Computed values

Q: What does DD-RSH-CAM give for a H interstitial defect in B4MoY (Pbam)?
A: The transition level ε(+1/0) measured from the VBM is 0.39 eV and the transition level ε(+1/0) measured down from the CBM is 0.00 eV.